First-principles data

Task: estimate the HSE06 result for the (10-11) surface of HgCd2O3 [R-3m] (ending in half a plane of O over Cd, from the bulk band edges).
Answer: surface electron affinity 4.95 eV